Calculations on Te2Se [P21212] (temperature: 300, bands: hse06, carriers: holes, doping: 19) with phonons at Γ and the response to a field (r2SCAN) yield a static permittivity, as AMSET was given it of 13.2 and a polar phonon's effective energy of 6 meV.
With DFT-r2SCAN, we obtain for Cr4Ir3Rh [I4/mmm] a theoretical band gap of 0.00 eV.
With r2SCAN with spin–orbit coupling, we obtain for Hg₂CdS₃ [Cmc2₁, #36] (remark: The undoped crystal's own electrons and holes change the coefficient by 10 μV/K or more up to 10¹⁸ per cm³ at 600 K and up to 10¹⁹ at 900 K, and the second set's often at heavier doping and lower temperature too. Those values, of which some even have their sign reversed, hang on the gap, and on giving electrons and holes the same relaxation time. r2SCAN usually makes a gap too narrow. HSE06 gives these bands a gap of 1.02 eV) a undoped Seebeck coefficient (300 K) of -617 μV/K, a undoped Seebeck coefficient (600 K) of -297 μV/K and a undoped Seebeck coefficient (900 K) of -194 μV/K.
Calculations on Gd(HF)(BF₄)₂F [P2₁/m, #11] with DFT-r2SCAN yield a field gradient Vzz (Gd) of 14.6 ×10²¹ V/m², a field gradient's asymmetry (Gd) of 0.06, a quadrupole coupling size (Gd) of 449 MHz, a highest NQR line (Gd) of 224 MHz, a field gradient Vzz (H) of 3.16 ×10²¹ V/m² and a field gradient's asymmetry (H) of 0.03.